Computed values

Within r²SCAN, PuCdBa₂O₆ (P2₁/c, #14) is found to have a distance to the next valence band of its spin of 0.00 eV.

TiSc₂Li₃S₆ (C2/m, #12) was studied in r²SCAN, where its distance to the next valence band of its spin equals 1.16 eV.

Sr2CrHfO6 (I4/m) was studied in r²SCAN+U, where its distance to the next valence band of its spin equals 0.00 eV.

Within r²SCAN+rVV10, UY₃K₃Se₈ (R3̄m, #166) is found to have a distance to the next valence band of its spin of 0.01 eV.

NaFePO₄F (Pbcn, #60) was studied in r²SCAN+U, where its distance to the next valence band of its spin equals 0.00 eV.

Within r²SCAN+rVV10, UCe₃Li₃Se₈ (R3̄m, #166) is found to have a distance to the next valence band of its spin of 0.00 eV and a distance to the valence top of the other spin of 1.37 eV.

Within r²SCAN+U, N₂H₈NaFeF₆ (Fm3̄m, #225) is found to have a distance to the next valence band of its spin of 0.00 eV.

Rh₂CrK₃Se₆ (C2/m, #12) was studied in r²SCAN, where its distance to the next valence band of its spin equals 0.01 eV.

Within r²SCAN+U, VAl₂Li₃O₆ (C2/m, #12) is found to have a distance to the next valence band of its spin of 0.10 eV.

MnRb₂SeS₂ (C2/m, #12) was studied in r²SCAN+rVV10, where its distance to the next valence band of its spin equals 0.00 eV.

Mn₃Cs₄Cl₁₀ (I4/mmm, #139) was studied in r²SCAN+U+rVV10, where its distance to the next valence band of its spin equals 0.00 eV.

Within r²SCAN+U, NaUBr6 (C2) is found to have a distance to the next valence band of its spin of 0.02 eV.

OsLi₅O₅ (C2/m, #12) was studied in r²SCAN, where its distance to the next valence band of its spin equals 0.05 eV.

MnKCsBr₄ (P2₁/m, #11) was studied in r²SCAN+U+rVV10, where its distance to the next valence band of its spin equals 0.22 eV.

Within r²SCAN, CsGd(NH2)4 (Cc) is found to have a distance to the next valence band of its spin of 0.01 eV.

CmTaO₄ (P2/c, #13) was studied in r²SCAN, where its distance to the next valence band of its spin equals 0.03 eV.

Within r²SCAN+rVV10, GdKTeSe (R3m, #160) is found to have a distance to the next valence band of its spin of 0.00 eV.

BaBi(PO4)2 (P-3) was studied in r²SCAN, where its distance to the next valence band of its spin equals 0.79 eV.

BaEr2CuO5 (Pnma) was studied in r²SCAN, where its distance to the next valence band of its spin equals 0.00 eV.

Within r²SCAN+U, CoZnRb₂F₆ (Fm3̄m, #225) is found to have a distance to the next valence band of its spin of 0.00 eV.

Within r²SCAN+U, NbTaFeO₆ (P4₂nm, #102) is found to have a distance to the next valence band of its spin of 0.00 eV.

Sr2NiMoO6 (P21/c) was studied in r²SCAN+U, where its distance to the next valence band of its spin equals 0.00 eV.

TlPuS₂O₈ (C2/m, #12) was studied in r²SCAN, where its distance to the next valence band of its spin equals 0.17 eV and its distance to the valence top of the other spin equals 2.81 eV.

AlMnKO₄ (P2/m, #10) was studied in r²SCAN+U, where its distance to the next valence band of its spin equals 0.01 eV.

Within r²SCAN+U, MgNiP2O7 (P-1) is found to have a distance to the next valence band of its spin of 0.00 eV.

Within r²SCAN, VAgS₂ (P6̄m2, #187) is found to have a distance to the next valence band of its spin of 0.53 eV.

Within r²SCAN+U+rVV10, Fe2PuCl8 (C2/m) is found to have a distance to the next valence band of its spin of 0.00 eV.

Within r²SCAN, LiAgNpO5 (C2/c) is found to have a distance to the next valence band of its spin of 0.16 eV.

Within r²SCAN, TcUK₂O₆ (Fm3̄m, #225) is found to have a distance to the next valence band of its spin of 0.50 eV.

FeGd₆Cl₁₀ (P1̄, #2) was studied in r²SCAN+rVV10, where its distance to the next valence band of its spin equals 0.77 eV.

Within r²SCAN, K2HoPuO6 (Fm-3m) is found to have a distance to the next valence band of its spin of 0.00 eV.

Within r²SCAN+U+rVV10, SnFeRb₂Cl₆ (Immm, #71) is found to have a distance to the next valence band of its spin of 0.38 eV.